Computed values

CsF6KPb2 [P4/mmm] | PBE | net magnetic moment: 0.00 μB/atom